Simulation summary

Compound & Symmetry & Theory & Result \\
\hline
Ta₂WOs & Fm3̄m & r2SCAN & spin polarization P of the electric current (P < 0 for minority spin) 0.00 %; smallest principal plasma frequency 3.75 eV; ωp (maximum over directions) 3.75 eV; ρλ figure of merit 23.7 10⁻¹⁶ Ω m²; best-axis resistivity scaling figure of merit ρ0 × λ 23.7 10⁻¹⁶ Ω m²; (ρλ)_max (worst axis) 23.7 10⁻¹⁶ Ω m² \\
Ti₅P₃ & Pnma & r2SCAN & spin polarization P of the electric current (P < 0 for minority spin) 0.00 %; smallest principal plasma frequency 1.66 eV; ωp (maximum over directions) 1.98 eV; ρλ figure of merit 28.1 10⁻¹⁶ Ω m²; best-axis resistivity scaling figure of merit ρ0 × λ 23.5 10⁻¹⁶ Ω m²; (ρλ)_max (worst axis) 35.7 10⁻¹⁶ Ω m² \\
ScNbRu₂ & Fm3̄m & r2SCAN & spin polarization P of the electric current (P < 0 for minority spin) 0.00 %; smallest principal plasma frequency 2.82 eV; ωp (maximum over directions) 2.82 eV; ρλ figure of merit 40.4 10⁻¹⁶ Ω m²; best-axis resistivity scaling figure of merit ρ0 × λ 40.4 10⁻¹⁶ Ω m²; (ρλ)_max (worst axis) 40.4 10⁻¹⁶ Ω m² \\
Nb₂O₃F₃ & P3̄m1 & r2SCAN+rVV10 & spin polarization P of the electric current (P < 0 for minority spin) 40 %; Fermi velocity (RMS average) 3.57 10⁵ m/s; smallest principal plasma frequency 1.80 eV; ρλ figure of merit 40.6 10⁻¹⁶ Ω m²; best-axis resistivity scaling figure of merit ρ0 × λ 38.6 10⁻¹⁶ Ω m²; (ρλ)_max (worst axis) 45.5 10⁻¹⁶ Ω m² \\
Pd₄S & P4̄2₁c & r2SCAN & spin polarization P of the electric current (P < 0 for minority spin) 0.00 %; smallest principal plasma frequency 2.07 eV; ωp (maximum over directions) 2.88 eV; ρλ figure of merit 21.5 10⁻¹⁶ Ω m²; best-axis resistivity scaling figure of merit ρ0 × λ 18.1 10⁻¹⁶ Ω m²; (ρλ)_max (worst axis) 34.2 10⁻¹⁶ Ω m² \\
AlGe2N4 & I-42d & r2SCAN & spin polarization P of the electric current (P < 0 for minority spin) -100 %; smallest principal plasma frequency 2.28 eV; ωp (maximum over directions) 2.28 eV; ρλ figure of merit 35.9 10⁻¹⁶ Ω m²; best-axis resistivity scaling figure of merit ρ0 × λ 35.9 10⁻¹⁶ Ω m²; (ρλ)_max (worst axis) 36.0 10⁻¹⁶ Ω m² \\
ThZr2Pd & Cmcm & r2SCAN & spin polarization P of the electric current (P < 0 for minority spin) 0.00 %; smallest principal plasma frequency 2.48 eV; ωp (maximum over directions) 4.14 eV; ρλ figure of merit 13.5 10⁻¹⁶ Ω m²; best-axis resistivity scaling figure of merit ρ0 × λ 9.5 10⁻¹⁶ Ω m²; (ρλ)_max (worst axis) 24.8 10⁻¹⁶ Ω m² \\
gamma-TiAl & P4/mmm & r2SCAN & spin polarization P of the electric current (P < 0 for minority spin) 0.00 %; smallest principal plasma frequency 3.68 eV; ωp (maximum over directions) 4.50 eV; ρλ figure of merit 11.1 10⁻¹⁶ Ω m²; best-axis resistivity scaling figure of merit ρ0 × λ 10.1 10⁻¹⁶ Ω m²; (ρλ)_max (worst axis) 13.8 10⁻¹⁶ Ω m² \\
MoRe₃C₂ & P6̄m2 & r2SCAN & spin polarization P of the electric current (P < 0 for minority spin) 0.00 %; smallest principal plasma frequency 3.73 eV; ωp (maximum over directions) 4.41 eV; ρλ figure of merit 15.6 10⁻¹⁶ Ω m²; best-axis resistivity scaling figure of merit ρ0 × λ 14.4 10⁻¹⁶ Ω m²; (ρλ)_max (worst axis) 18.9 10⁻¹⁶ Ω m² \\
fluorite-type CoSi₂ & - & r2SCAN & spin polarization P of the electric current (P < 0 for minority spin) 0.00 %; smallest principal plasma frequency 6.54 eV; ωp (maximum over directions) 6.54 eV; ρλ figure of merit 9.3 10⁻¹⁶ Ω m²; best-axis resistivity scaling figure of merit ρ0 × λ 9.3 10⁻¹⁶ Ω m²; (ρλ)_max (worst axis) 9.3 10⁻¹⁶ Ω m² \\